BaCu(CO₃)F₂ in Pbcm, no. 57; DFT (r2SCAN); energy of the first peak relative to the first inflection point: 2.2 eV